At the r2SCAN + spin-orbit coupling level, holes in ZnAl2Se3S (space group P1, No. 1) shows a thermopower S with 1e+18 carriers/cm³ at 300 K of 638 μV/K, a thermopower S with 1e+19 carriers/cm³ at 300 K of 442 μV/K, a thermopower S with 1e+20 carriers/cm³ at 300 K of 261 μV/K and a thermopower S with 1e+21 carriers/cm³ at 300 K of 109 μV/K.
At the HSE06 + spin-orbit coupling level, holes in h-tungsten trioxide (space group P6_3/mcm, No. 193) shows a thermopower S with 1e+18 carriers/cm³ at 300 K of 717 μV/K, a thermopower S with 1e+19 carriers/cm³ at 300 K of 519 μV/K, a thermopower S with 1e+20 carriers/cm³ at 300 K of 321 μV/K and a thermopower S with 1e+21 carriers/cm³ at 300 K of 129 μV/K.
At the HSE06 + spin-orbit coupling level, holes in MgAl4O7 (space group C2/c) shows a thermopower S with 1e+18 carriers/cm³ at 300 K of 639 μV/K, a thermopower S with 1e+19 carriers/cm³ at 300 K of 442 μV/K, a thermopower S with 1e+20 carriers/cm³ at 300 K of 253 μV/K and a thermopower S with 1e+21 carriers/cm³ at 300 K of 113 μV/K.
At the HSE06 + spin-orbit coupling level, electrons as charge carriers in cesium hexachlorogermanate (space group Fm-3m, No. 225) shows a thermopower S with 1e+18 carriers/cm³ at 300 K of -426 μV/K, a thermopower S with 1e+19 carriers/cm³ at 300 K of -234 μV/K, a thermopower S with 1e+20 carriers/cm³ at 300 K of -81 μV/K and a thermopower S with 1e+21 carriers/cm³ at 300 K of -19 μV/K.
According to HSE06 + spin-orbit coupling, electrons in Cu2ZnGeSe2S2 (space group Fmm2) has a thermopower S with 1e+18 carriers/cm³ at 300 K of -266 μV/K, a thermopower S with 1e+19 carriers/cm³ at 300 K of -110 μV/K and a thermopower S with 1e+20 carriers/cm³ at 300 K of -62 μV/K.
At the HSE06 + spin-orbit coupling level, holes in LaMg2NbN4 (space group Pmn2_1, No. 31) shows a thermopower S with 1e+18 carriers/cm³ at 300 K of 637 μV/K, a thermopower S with 1e+19 carriers/cm³ at 300 K of 439 μV/K, a thermopower S with 1e+20 carriers/cm³ at 300 K of 246 μV/K and a thermopower S with 1e+21 carriers/cm³ at 300 K of 92 μV/K.
According to HSE06 + spin-orbit coupling, electrons as charge carriers in Sr2GeSe2S2 (space group Ama2, No. 40) has a thermopower S with 1e+18 carriers/cm³ at 300 K of -408 μV/K, a thermopower S with 1e+19 carriers/cm³ at 300 K of -217 μV/K and a thermopower S with 1e+20 carriers/cm³ at 300 K of -72 μV/K.
At the r2SCAN + spin-orbit coupling level, electrons as charge carriers in Sr6CaSn(BO3)6 (space group R-3, No. 148) shows a thermopower S with 1e+18 carriers/cm³ at 300 K of -443 μV/K, a thermopower S with 1e+19 carriers/cm³ at 300 K of -249 μV/K, a thermopower S with 1e+20 carriers/cm³ at 300 K of -90 μV/K and a thermopower S with 1e+21 carriers/cm³ at 300 K of -18 μV/K.
According to r2SCAN + spin-orbit coupling, electrons in CaAu2SnS4 (space group I222) has a thermopower S with 1e+18 carriers/cm³ at 300 K of -409 μV/K, a thermopower S with 1e+19 carriers/cm³ at 300 K of -216 μV/K, a thermopower S with 1e+20 carriers/cm³ at 300 K of -69 μV/K and a thermopower S with 1e+21 carriers/cm³ at 300 K of -17 μV/K.
At the HSE06 + spin-orbit coupling level, electrons as charge carriers in cubic calcium fluoride shows a thermopower S with 1e+18 carriers/cm³ at 300 K of -417 μV/K, a thermopower S with 1e+19 carriers/cm³ at 300 K of -226 μV/K and a thermopower S with 1e+20 carriers/cm³ at 300 K of -75 μV/K.
According to r2SCAN + spin-orbit coupling, electrons as charge carriers in post-aragonite barium carbonate has a thermopower S with 1e+18 carriers/cm³ at 300 K of -755 μV/K, a thermopower S with 1e+19 carriers/cm³ at 300 K of -557 μV/K, a thermopower S with 1e+20 carriers/cm³ at 300 K of -361 μV/K and a thermopower S with 1e+21 carriers/cm³ at 300 K of -180 μV/K.
According to r2SCAN + spin-orbit coupling, holes in BaCaCr2O8 (space group P-3m1, No. 164) has a thermopower S with 1e+18 carriers/cm³ at 300 K of 668 μV/K, a thermopower S with 1e+19 carriers/cm³ at 300 K of 470 μV/K, a thermopower S with 1e+20 carriers/cm³ at 300 K of 274 μV/K and a thermopower S with 1e+21 carriers/cm³ at 300 K of 99 μV/K.
According to HSE06 + spin-orbit coupling, electrons as charge carriers in BaPbSi2O6 (space group Cmcm, No. 63) has a thermopower S with 1e+18 carriers/cm³ at 300 K of -631 μV/K, a thermopower S with 1e+19 carriers/cm³ at 300 K of -433 μV/K, a thermopower S with 1e+20 carriers/cm³ at 300 K of -237 μV/K and a thermopower S with 1e+21 carriers/cm³ at 300 K of -59 μV/K.
At the r2SCAN + spin-orbit coupling level, electrons as charge carriers in BaSrZr2O6 (space group Cmmm, No. 65) shows a thermopower S with 1e+18 carriers/cm³ at 300 K of -470 μV/K, a thermopower S with 1e+19 carriers/cm³ at 300 K of -279 μV/K, a thermopower S with 1e+20 carriers/cm³ at 300 K of -128 μV/K and a thermopower S with 1e+21 carriers/cm³ at 300 K of -44 μV/K.
According to r2SCAN + spin-orbit coupling, holes in SnBS3 (space group P2_1/c, No. 14) has a thermopower S with 1e+18 carriers/cm³ at 300 K of 672 μV/K, a thermopower S with 1e+19 carriers/cm³ at 300 K of 474 μV/K, a thermopower S with 1e+20 carriers/cm³ at 300 K of 278 μV/K and a thermopower S with 1e+21 carriers/cm³ at 300 K of 100 μV/K.
According to r2SCAN + spin-orbit coupling, holes in Sc11Nb3O24 (space group P1) has a thermopower S with 1e+18 carriers/cm³ at 300 K of 684 μV/K, a thermopower S with 1e+19 carriers/cm³ at 300 K of 487 μV/K, a thermopower S with 1e+20 carriers/cm³ at 300 K of 296 μV/K and a thermopower S with 1e+21 carriers/cm³ at 300 K of 131 μV/K.